Calculated properties

NiAg (space group R-3m, no. 166); PBEsol (remark: doubtful); magnetic moment per formula unit: 0.28 μB
AgHgS (space group C2/m, no. 12); r2SCAN; magnetic moment: 0.00 μB per formula unit
MnCoRhSi (space group F-43m, no. 216); r2SCAN; total spin moment per formula unit: 5.0 μB
La(OH)3·5H2O (space group Cm, no. 8); r²SCAN+rVV10; total magnetic moment per formula unit: 0.00 μB
Lu2H2TeSe (space group P3m1, no. 156); r2SCAN; total spin moment per formula unit: 0.00 μB
MnTe2 (space group P-3m1); HISS; magnetic moment: 3.10 μB per formula unit
Mn2Fe3GaS8 (space group R-3m, no. 166); PBEsol (remark: another spin order may be lower); total magnetic moment: 6.64 μB per formula unit
CaFe4As2 (space group P42/mnm, no. 136); r2SCAN; magnetic moment: 11.12 μB/formula unit
ScFeCoB2 (space group I-4m2, no. 119); r2SCAN; total magnetic moment per formula unit: 2.66 μB
ZrCuAs2 (space group P4/nmm, no. 129); r2SCAN; total spin moment: 0.00 μB per formula unit
Ba2O(SO4) (space group P21/c); r2SCAN; net magnetic moment: 0.00 μB/formula unit
PtNbO2 (space group P-6m2, no. 187); r2SCAN; magnetic moment: 0.00 μB per formula unit